| formula | space group | functional | remark | result |
|---|---|---|---|---|
| alpha-cristobalite-like CO₂ | P4₁2₁2, #92 | PBEsol | - | unit cell volume (12 atoms) 90.82 Å³ |
| Fe₃PdP | Pm3̄m, #221 | MS-PBEl | - | unit cell volume (5 atoms) 72.97 Å³ |
| Y₃S₅ | P2₁, #4 | r²SCAN+rVV10 | - | unit cell volume 1352 Å³; number of atoms in the cell 64 |
| Mg₂GaAl₂InO₈ | Cm, #8 | PBEsol | - | cell volume V 292.7 Å³; number of formula units Z 2 |
| ThAuSi | I4₁md, #109 | r²SCAN | - | volume of the unit cell 267.2 Å³; number of atoms in the cell 12 |
| Al2TaNbO8 | Imm2 | PET-OMat-S (machine-learned potential) | - | unit cell volume 255.7 Å³; number of atoms in the cell 24 |
| PdCuAg₃Au₃ | C2, #5 | EAM (force field) | - | cell volume 255.4 Å³; number of formula units Z 2 |
| aragonite (CaCO₃) | - | RPBE | - | unit cell volume 247.2 Å³; number of atoms in the cell 20 |
| HfZn₃Al₃ | R3̄m, #166 | SevenNet-0 (machine-learned potential) | - | cell volume (hexagonal axes) 384.9 Å³; number of atoms in the cell 21; volume per atom 18.33 Å³ |
| Zr₂CoAs₄ | P4̄m2, #115 | HSE06 | - | unit cell volume 123.6 Å³; number of atoms in the cell 7 |
| Li₂Mg₂S₃ | P6₃/mmc, #194 | HSE06+D3 | - | unit cell volume (14 atoms) 217.0 Å³; volume per atom 15.50 Å³ |
| Sn2Ge5Si | P1 | MACE-MPA-0 (machine-learned potential) | - | unit-cell volume (8 atoms) 206.5 Å³ |
| γ-PbGe₄O₉ | - | HSE12s | - | cell volume (Z = 2) 353.4 Å³; volume per atom 12.62 Å³ |
| InGaN₂ | P3m1, #156 | LDA | - | volume of the unit cell (4 atoms) 52.66 Å³; volume per atom 13.16 Å³ |
| FeGeO₃(OH) | P2₁, #4 | r²SCAN+U | - | volume of the unit cell (Z = 2) 122.4 Å³ |
| CaWO₃ | Pm3̄m, #221 | PBEsol | - | cell volume 60.96 Å³; number of atoms in the cell 5 |
| RuPt₂Ni₂Al₅ | P4mm, #99 | r²SCAN+rVV10 | - | conventional cell volume (10 atoms) 130.3 Å³; volume per atom 13.03 Å³ |
| Al₂PAs | Pmn2₁, #31 | PBEsol | - | unit cell volume 173.1 Å³; number of formula units Z 2 |
| CoPtSi₂ | P2₁, #4 | MACE-MPA-0 (machine-learned potential) | - | unit cell volume 101.2 Å³; number of atoms in the cell 8 |
| VWGe₂Si₂ | Amm2, #38 | PBE | - | unit cell volume (12 atoms) 170.7 Å³; volume per atom 14.22 Å³ |
| Ag3CoAl4 | P4/mmm | PBEsol | - | cell volume (Z = 1) 118.4 Å³; volume per atom 14.80 Å³ |
| NiO₂ | Pnma, #62 | r²SCAN+rVV10 | - | unit-cell volume 219.8 Å³; number of formula units Z 8 |
| CsK₂At₃ | P3̄m1, #164 | optB88-vdW | - | conventional cell volume (Z = 1) 309.3 Å³; volume per atom 51.55 Å³ |
| TmPO4 | I41/amd | vdW-DF3-opt2 | - | unit-cell volume (Z = 4) 277.2 Å³; volume per atom 11.55 Å³ |
| HfZr3Pt4Pd8 | I4/mmm | PBEsol | - | unit-cell volume 502.3 Å³; number of formula units Z 2; volume per atom 15.70 Å³ |
| PaIn | P4/mmm, #123 | r²SCAN | - | volume of the conventional unit cell 49.76 Å³; number of formula units Z 1 |
| KSb | P2₁/c, #14 | r²SCAN-L | - | cell volume 610.1 Å³; number of atoms in the cell 16 |
| LiAlSe₂ | P3̄m1, #164 | PET-MAD-S 1.6 (machine-learned potential) | - | volume of the unit cell (Z = 1) 74.93 Å³ |
| LaV₂ | P6/mmm, #191 | r²SCAN | not the ground state; doubtful | volume of the conventional unit cell 62.38 Å³; number of atoms in the cell 3 |
| CaLaIn₄ | Imm2, #44 | r²SCAN | - | unit-cell volume 335.1 Å³; number of formula units Z 2; volume per atom 27.92 Å³ |
| InGaTe2 | P-6m2 | PBEsol+D3(BJ) | - | cell volume (8 atoms) 242.6 Å³ |
| Ni₄Au₂Si₇ | C2/m, #12 | r²SCAN | - | unit cell volume 358.0 Å³; number of atoms in the cell 26 |